Simulation summary

* In2AlAs2Sb (space group P3m1), constrained to the In2AlP2Sb lattice: DFT-r2SCAN (remark: without LO-TO splitting) highest Γ-point phonon frequency 341 cm-1
* SrNiHfS3 (space group P21/m): DFT-r2SCAN (remark: metallic, and in good metals electrons carry most of the heat) ratio of bulk modulus to shear modulus 1.90, longitudinal sound velocity 4.75 km s⁻¹, sound velocity vT (shear mode) 2.64 km s⁻¹, average speed of sound 2.94 km s⁻¹, Debye temperature TD 323 K, minimum lattice thermal conductivity κ_min 0.76 W/m-K
* BaLaAuSeS2 (space group Cmcm), La vacancy, in the growth that favours it most: r2SCAN+rVV10 with HSE06 band edges formation energy (EF = Eg/2) 1.19 eV
* In4PAs2Sb (space group P-42m): DFT-PBEsol (remark: doubtful: two programs disagree under PBEsol) c-axis lattice thermal conductivity at 300 K 14.51 W/m-K
* Ti2V5Mo2 intermetallic (space group C2/m): DFT-r2SCAN electric field gradient Vzz at Ti 1.47 ×10²¹ V/m², Ti quadrupolar asymmetry parameter ηQ 0.92, magnitude of the Ti quadrupole coupling constant 8.77 MHz, highest nuclear quadrupole resonance frequency of titanium 1.71 MHz, electric field gradient Vzz at Mo 2.22 ×10²¹ V/m², Mo quadrupolar asymmetry parameter ηQ 0.80
* Nb3Ga2 on InAlP2(001): r2SCAN with HSE06 band edges (remark: this method failed its lab check) Schottky barrier height for holes 1.25 eV
* CaCu2Sn2 intermetallic (space group C2/m): BLYP volume 23 Å³/atom
* Mg4Zn5 intermetallic (space group I4/mmm): DFT-r2SCAN Drude plasma energy ħΩ_p 7.60 eV, rms Fermi velocity ⟨v_F²⟩^(1/2) 11.4 ×10⁵ m/s, ρ0λ product 10.2 ×10⁻¹⁶ Ω m², min. plasma freq. 7.31 eV, Drude plasma energy (maximum over directions) 8.14 eV, product of bulk resistivity and mean free path (ρ0λ) along the optimal axis 9.35 ×10⁻¹⁶ Ω m²
* Al2CrS4 (space group Imma): DFT-r2SCAN elastic constant C11 165 GPa, elastic constant C12 42.7 GPa, elastic constant C13 66.3 GPa, elastic constant C22 174 GPa, elastic constant C23 72.8 GPa, elastic constant C33 117 GPa
* La2Cr2Ge2N (space group C2/m): DFT-r2SCAN site-averaged Cr spin moment (incl. induced contributions) 2.89 μ_B
* neodymium rhodium carbide (NdRh3C) (space group Pm-3m), (110) face, terminated by a half layer of Rh, with NdRhC beneath: DFT-r2SCAN mean in-plane tensile surface stress 2.1 N/m
* Hf2MnCo (space group Fm-3m): DFT-r2SCAN reflection dip wavelength λ_dip 550 nm, reflectivity at the dip 48 %
* Pb4GeTe5 (space group I4/mmm): DFT-HSE06 theoretical VBM–CBM gap 1.2 eV
* barium aluminum germanide (Ba3Al2Ge2) (space group Immm): DFT-r2SCAN magnitude of the Ge quadrupole coupling constant 10.4 MHz, highest nuclear quadrupole resonance frequency of germanium 1.64 MHz
* rubidium platinum neptunium sulfide (RbPtNp2S4) (space group Cmcm): DFT-r2SCAN bandgap calculated with spin–orbit coupling (SOC) 0.00 eV
* AlVW intermetallic (space group P3m1): TM average DOS within approximately ±0.2 eV of the Fermi level 0.407 states/eV per atom, mean Fermi speed 3.958 10⁵ m/s